Calculated properties

r2SCAN+rVV10 predicts that C20H28Cl2CoN8O12 (P-1, #2) has a calculated band gap of 2.02 eV. HSE06 predicts that KRb2As (P63/mmc, #194) (-0.5% biaxial strain parallel to (0001)) has a calculated band gap of 0.49 eV. r2SCAN gives AlIrFeHf (F-43m, #216) an electron Frohlich coupling of 0.168, an electron polaron binding of 5.6 meV, a hole Frohlich coupling of 0.124, a hole polaron binding of 4.1 meV and a hole polaron mass of 0.33 m_e. HSE06 gives LaNiO3 (Pm-3m) a calculated gap of one spin of 3.64 eV. r2SCAN with HSE06 band edges gives a Cu-on-Al antisite in AlCuTeS (Cc, #9) (Δμ at the growth limit of lowest defect ΔHf) (remark: further charges may be stable) a formation energy with Fermi level in mid gap of 0.25 eV. r2SCAN predicts that Y6Ir5 (Immm) has a reflectance (450 nm) of 38 %, a reflectance (550 nm) of 44 %, a reflectance (633 nm) of 57 % and a reflectance (650 nm) of 60 %. r2SCAN+rVV10 shifted to the HSE06 gap gives Ba5P2OS (Cmc21) a refractive index at long wavelengths of 2.57, an electronic permittivity of 6.61, a refractive index at 589 nm of 2.91, a birefringence at long wavelengths of 0.030, a birefringence at 589 nm of 0.248 and an onset of direct absorption at 1 per μm of 1.30 eV. HSE06+D3 predicts that C6H14N4O6 (P21/c, #14) ((100) plane strained biaxially by +4.5%, remaining dimensions unchanged) has a calculated band gap of 4.82 eV. MS-B86bl gives P substituting for N (site 1 of 3) in NaC4N3 (P-1) (1 in 18) a calculated widest gap near the Fermi level of 2.885 eV and a calculated gap between filled and empty levels of 2.885 eV. r2SCAN shifted to the HSE06 gap gives Ca2Mg3H10 (C2/m) a refractive index at 589 nm (at 51° from c) of 2.05, a refractive index at 589 nm (at 30° from a) of 2.06 and a refractive index at 589 nm (along b) of 2.07. PET-OMat-S (machine-learned potential) gives Nb2Ti2C3 (R-3m, #166) a lowest optical phonon at the zone centre (negative if imaginary) of 104.3 cm⁻¹. r2SCAN predicts that InCo13La6 (I4/mcm, #140) has a field gradient Vzz (In) of -2.21 ×10²¹ V/m², a field gradient's asymmetry (In) of 0.00, a quadrupole coupling size (In) of 41.2 MHz and a highest NQR line (In) of 6.87 MHz. r2SCAN predicts that SnKF3 (P-1, #2) has an elastic constant (C11) of 53.6 GPa, an elastic constant (C12) of 10.7 GPa, an elastic constant (C13) of 10.4 GPa, an elastic constant (C22) of 29.2 GPa, an elastic constant (C23) of 12.2 GPa and an elastic constant (C33) of 28.7 GPa. r2SCAN with spin–orbit coupling gives electrons in ZnSnSbP (Cc) (remark: The undoped crystal's own electrons and holes change the coefficient by 10 μV/K or more up to 10¹⁸ per cm³ at 900 K, and the second set's often at heavier doping and lower temperature too. Those values hang on the gap, and on giving electrons and holes the same relaxation time. r2SCAN usually makes a gap too narrow. HSE06 gives these bands a gap of 0.91 eV) a Seebeck coefficient at 600 K (doping 1e+18 per cm³) of -461 μV/K, a Seebeck coefficient at 600 K (doping 1e+19 per cm³) of -287 μV/K, a Seebeck coefficient at 600 K (doping 1e+20 per cm³) of -161 μV/K and a Seebeck coefficient at 600 K (doping 1e+21 per cm³) of -78 μV/K. r2SCAN gives Ca2Pt2Ga3Sn (Cm) a shear modulus of 39.9 GPa, a Young's modulus of 102 GPa, a Poisson ratio of 0.27, a density of 8.31 g/cm³, a hydrostatic bulk modulus of 69.9 GPa and a universal anisotropy index of 0.93. r2SCAN gives Al2NiSc3 (P4/mmm, #123) a quadrupole coupling size (Al) of 1.66 MHz and a highest NQR line (Al) of 0.499 MHz.